| Formula | Symmetry | Case | Method | Remark | Result |
|---|---|---|---|---|---|
| BaSi2 | P4332 | +1.2% biaxial strain in the (001) plane | SOGGA | - | frequency of the lowest Γ-point optical mode (negative values denote imaginary frequencies) 54.67 cm^-1 |
| Zr₃Mg | Pmmm, No. 47 | - | HISS | - | frequency of the lowest Γ-point optical mode (negative values denote imaginary frequencies) 109.2 cm^-1 |
| monoclinic NiWO₄ | - | under biaxial strain of +0.75% in the (010) plane | MACE-MPA-0 (machine-learned potential) | not the ground state | frequency of the lowest Γ-point optical mode (negative values denote imaginary frequencies) 105.1 cm^-1 |
| Zr2AgIn | P4/mmm | - | PET-MAD-S 1.6 (machine-learned potential) | - | frequency of the lowest Γ-point optical mode (negative values denote imaginary frequencies) 87.49 cm^-1 |
| BaMgAl₃ | I4̄m2, No. 119 | uniaxial [100] strain of +2% | PBEsol | - | frequency of the lowest Γ-point optical mode (negative values denote imaginary frequencies) 105.2 cm^-1 |
| Pt₃Ag₂Cu | P3̄m1, No. 164 | uniaxial [112̄0] strain of -2% | r2SCAN | - | frequency of the lowest Γ-point optical mode (negative values denote imaginary frequencies) 30.51 cm^-1 |
| AuBr | C2/m, No. 12 | keeping the AuI lattice | rev-vdW-DF2 | - | frequency of the lowest Γ-point optical mode (negative values denote imaginary frequencies) 52.36 cm^-1 |
| Sr₂Cu₂InSi | P4mm, No. 99 | - | PBEsol | - | frequency of the lowest Γ-point optical mode (negative values denote imaginary frequencies) 30.43 cm^-1; basal-plane ρe-ph at 300 K 25.08 uOhm cm; ρph(300 K) along c 142.4 uOhm cm; λ 0.492; electronic mean free path at T = 300 K 5.651 nm |
| AgCr₂BiF₈ | I422, No. 97 | - | HSE06 | - | frequency of the lowest Γ-point optical mode (negative values denote imaginary frequencies) 65.28 cm^-1 |
| ordered Ga₀.₇₅Al₀.₂₅P₀.₂₅As₀.₇₅ | Amm2, No. 38 | - | HSE06 | - | frequency of the lowest Γ-point optical mode (negative values denote imaginary frequencies) 65.73 cm^-1 |
| Ti₂Rh | Fd3̄m, No. 227 | - | HSE06 | - | frequency of the lowest Γ-point optical mode (negative values denote imaginary frequencies) -272.7 cm^-1 |
| CuIrGeS₄ | Imma, No. 74 | - | PBEsol | - | frequency of the lowest Γ-point optical mode (negative values denote imaginary frequencies) 95.00 cm^-1 |
| ordered Mg₀.₂₅Cd₀.₅Hg₀.₂₅Se | I4̄2m, No. 121 | under biaxial strain of -1.2% in the (001) plane | PBEsol | - | frequency of the lowest Γ-point optical mode (negative values denote imaginary frequencies) 32.27 cm^-1 |
| RbAgHgS₂ | I4̄m2, No. 119 | - | PBEsol | - | frequency of the lowest Γ-point optical mode (negative values denote imaginary frequencies) 23.95 cm^-1 |
| In6P3AsSb2 | P3m1 | -1.5% uniaxial strain along [1-100], other dimensions held | r2SCAN | - | frequency of the lowest Γ-point optical mode (negative values denote imaginary frequencies) 25.86 cm^-1 |
| TiAgF₆ | P1̄, No. 2 | under biaxial strain of +0.5% in the (001) plane | PBEsol | - | frequency of the lowest Γ-point optical mode (negative values denote imaginary frequencies) 69.63 cm^-1 |